We ran r²SCAN on Y2Ir3Cu (space group R-3m, no. 166) and found that its reflectance (λ = 450 nm) is 60 %, its reflectance (λ = 550 nm) is 54 %, its reflectance (λ = 633 nm) is 56 % and its reflectance (λ = 650 nm) is 57 %.

When Sc5Ge2 (space group C2/c, no. 15) is calculated with r²SCAN, the density is 4.03 g/cm³, the formation energy ΔEcp relative to the most competing phases is 59 meV/atom, the E_coh is 4.63 eV/atom and the electronic density of states at the Fermi level N(EF) is 0.58 per eV per atom.

When Ba2PtAu2 (space group C2/m, no. 12) is calculated with r²SCAN, the ratio of absorption cross-section to particle volume for a small sphere suspended in water at wavelengths of 400 to 700 nm is 17 μm²/μm³ and the ratio of absorption cross-section to particle volume for a small sphere suspended in water at wavelengths of 700 to 1350 nm is 7.8 μm²/μm³.

When Ga on Si's site next to Pt on Si's site in diamond cubic Si (space group Fd-3m) is calculated with HSE06, the total magnetic moment in charge state +1 is 0 μ_B and the total magnetic moment in charge state 0 is 1 μ_B.

We ran PBEsol on Zr2LiS4 (space group P2/m) (on the lattice of Zr2InS4) and found that its average DOS within approximately ±0.2 eV of the Fermi level is 0.335 states/eV per atom.

We ran diffusion Monte Carlo on cohesion (with LDA's fixed nodes) on Rb4K2Zr2Se2BrClF8 (space group P4mm) and found that its diffusion Monte Carlo cohesive energy is 4.52 eV/atom.

When cadmium at the gold position (Cd_Au) (11-fold site) in Au2Zn3Sn2 (space group P63/mmc, no. 194) (1 in 12) is calculated with r²SCAN (remark: doubtful), the substitutional energy is 1.18 eV.

We ran r2SCAN+rVV10 with HSE06 band edges on fluorine at the sulfur position (F_S) in W2SeS3 (space group Pm, no. 6) (site 1b at -0.0 0.5 0.75) and found that its FWHM at 300 K of the luminescence from hole capture by a centre of charge 0 is 0.36 eV.

We ran r²SCAN on Y6Ni2In (space group Immm, no. 71) and found that its bare Drude plasma energy is 1.62 eV, its lowest principal unscreened plasma frequency is 1.45 eV, its lowest-energy plasmon is 12.51 eV, its plasmonic figure of merit −ε′/ε″ at 633 nm is 0.29, its total solar absorptance of an opaque surface is 43 % and its luminous transmittance T_lum for a 10 nm thin film is 30 %.

We ran MACE-MPA-0 (machine-learned potential) on Sc2Ge2Se7 (space group C2/m, no. 12) and found that its formation enthalpy is -0.70 eV/atom.

We ran HSE06 on BaSr2GaO4F (space group I4/mcm, no. 140) and found that its lattice constant a is 6.908 angstrom and its lattice constant c is 11.43 angstrom.

When Gd6FeBi2 (space group P-62m) is calculated with r2SCAN+rVV10, the Drude plasma energy ħΩ_p is 1.56 eV, the Fermi-surface rms average of vF is 2.05 ×10⁵ m/s, the product of electrical resistivity ρ and carrier mean free path λ is 47.7 ×10⁻¹⁶ Ω m², the lowest plasma frequency ωp is 1.35 eV, the maximum plasma frequency is 1.91 eV and the ρλ product along the best axis is 32.2 ×10⁻¹⁶ Ω m².

We ran r2SCAN with HSE06 band edges on a strontium vacancy defect (Vac_Sr) in Sr3Ta6Si4O26 (space group P-62m, no. 189) (in the growth that favours it most) and found that its formation energy in the +2 charge state with the Fermi level at the valence band maximum is 1.28 eV, its formation energy in the +1 charge state with the Fermi level at the valence band maximum is 1.65 eV and its formation energy in the -2 charge state with the Fermi level at the valence band maximum is 5.59 eV.

When C7H8S (space group P21) is calculated with r2SCAN+D3(BJ), the average electron effective mass is 1.42 m₀.

We ran HSE06+SOC on electrons in Ca3AlN3 (space group P21/c) and found that its max. power factor/τ (Seebeck magnitude ≥ 100 μV/K, T = 300 K) is 2.9 ×10¹⁰ W/(m K² s), its max. power factor/τ (Seebeck magnitude ≥ 100 μV/K, T = 600 K) is 7.9 ×10¹⁰ W/(m K² s) and its max. power factor/τ (Seebeck magnitude ≥ 100 μV/K, T = 900 K) is 20 ×10¹⁰ W/(m K² s).

We ran HSE06+SOC on the junction between Cd0.4375Mg0.5625S0.125Se0.875 and Hg0.375Zn0.625Se, (001) orientation, at the in-plane lattice constant of InP and found that its CBO (Hg0.375Zn0.625Se − Cd0.4375Mg0.5625S0.125Se0.875) is -0.728 eV, its VBO (Cd0.4375Mg0.5625S0.125Se0.875 − Hg0.375Zn0.625Se) is -0.692 eV, its calculated band gap Eg of Cd0.4375Mg0.5625S0.125Se0.875 is 2.514 eV and its calculated band gap Eg of Hg0.375Zn0.625Se is 1.094 eV.

When Na2Mg2Si2O7 (space group P-31m) is calculated with B1WC, the mean atomic volume is 10.6 Å³/atom.

We ran PBEsol on lithium at the nickel position (Li_Ni) in Fe2NiB2 (space group P4/mbm, no. 127) (1 in 8) and found that its substitutional energy is 0.43 eV.

When Au2AgSn (space group I-4m2, no. 119) is calculated with MACE-MPA-0 (machine-learned potential), the lowest zone-centre optic mode frequency (negative when imaginary) is 53.29 1/cm.

When Ti3V3Ir2 (space group Pmm2, no. 25) is calculated with r²SCAN, the shear modulus G is 90.0 GPa, the Young's modulus is 236 GPa, the Poisson's ratio σ is 0.31, the density is 9.76 g/cm³, the bulk modulus B is 207 GPa and the universal anisotropic index is 0.16.

We ran r2SCAN+rVV10 on Ag2CdGeTe3Se (space group Cm, no. 8) and found that its average electron effective mass is 0.09 m₀.

We ran PBEsol on Ag2PtCuAl2 (space group C2, no. 5) (on the lattice of Ir2PtCuAl2) and found that its average DOS within approximately ±0.2 eV of the Fermi level is 0.255 states/eV per atom, its unscreened plasma energy averaged over polarisation directions is 5.494 eV and its orientation-averaged ρλ product is 13.58 10⁻¹⁶ Ω m².

We ran r2SCAN+U on PaRuV2O8 (space group Cmmm) and found that its mean atomic volume is 11.3 Å³/atom.

We ran r²SCAN on K6OSe2 (space group P-3m1, no. 164) and found that its non-SOC r2SCAN band gap is 2.19 eV.